r2SCAN predicts that Zr substituting for Ta (site 2 of 2) in TaNbP2 (C2) (1 in 9) has a lattice constant a of 4.723 Å, a lattice constant b of 11.48 Å, a lattice constant c of 7.467 Å, a mean distance from the doped site to its 6 nearest neighbours of 2.589 Å and a change in volume per atom of 0.823 %.
r2SCAN gives LiZnAcF6 (P312) an energy above hull of 74 meV/atom, a cohesive energy of 4.84 eV/atom, a density of 5.47 g/cm³ and a formation energy with spin-orbit coupling of -3.526 eV/atom.
r2SCAN gives cubic LAO a highest polar longitudinal frequency of 741 cm-1.
r2SCAN predicts that diffusion of interstitial Cr in α-quartz germania (P3121) (doubly positive, unpaired electrons: 4) has a migration barrier (along [0 0 1]) of 0.40 eV and a upper bound on the migration barrier (in all three dimensions) of 1.24 eV.
HSE06 predicts that the (110) face of Sc2RuBi (P4/mmm) (9.2 Å thin film) (remark: doubtful) has a density of states within about 0.2 eV of the Fermi level of 0.495 states/eV per atom.
HSE06 predicts that LaTa3O9 (Pnma) has an electronic permittivity of 4.77, a refractive index of 2.18, a birefringence of 0.110, a reflectance below the gap of 0.138 and an electronic polarisability of 21.1 Å³ per formula unit.
r2SCAN gives Ge2SiN4 (P21/m) an energy of formation of -0.51 eV/atom.
r2SCAN predicts that ZnSb2O4 (P42/mbc) has a specific heat at 300 K of 0.381 J/(g K).
r2SCAN+U predicts that Na2Ti7V2TcO22 (R-3) has a density of 4.25 g/cm³ and an energy above competing phases of 123 meV/atom.
r2SCAN gives SrLaMg2Ru (P4/mmm) a plasma frequency of 4.35 eV, a rms Fermi velocity of 5.43 ×10⁵ m/s, a resistivity times mean free path of 14.9 ×10⁻¹⁶ Ω m², a lowest plasma frequency of 3.46 eV, a highest plasma frequency of 5.72 eV and a resistivity times mean free path along best axis of 8.73 ×10⁻¹⁶ Ω m².
PET-OMat-S (machine-learned potential) predicts that NaMg2AlS4 (I-42m) ((100)-plane biaxial strain: -2.4%) has an energy relative to the unstrained cell of 4.969 meV/atom and a mean in-plane stress, positive in tension of -1.438 GPa.
r2SCAN+U+rVV10 predicts that CsLiCoI4 (P21/m) has a mean Bader charge (Cs) of 0.84 e, a mean Bader charge (Li) of 0.91 e, a mean Bader charge (Co) of 0.86 e and a mean Bader charge (I) of -0.65 e.